Calculated properties

- Sb$_{2}$SeS$_{2}$ (Pnma), n-type carriers: r²SCAN+SOC (remark: The undoped crystal's own electrons and holes change the coefficient by 10 μV/K or more up to 10¹⁸ per cm³ at 600 K and up to 10¹⁹ at 900 K, and the second set's often at heavier doping and lower temperature too. Those values hang on the gap, and on giving electrons and holes the same relaxation time. r2SCAN usually makes a gap too narrow. HSE06 gives these bands a gap of 0.73 eV) Seebeck coefficient S at T = 900 K and doping concentration 1e+18 cm⁻³ -130 uV/K, Seebeck coefficient S at T = 900 K and doping concentration 1e+19 cm⁻³ -383 uV/K, Seebeck coefficient S at T = 900 K and doping concentration 1e+20 cm⁻³ -296 uV/K, Seebeck coefficient S at T = 900 K and doping concentration 1e+21 cm⁻³ -100 uV/K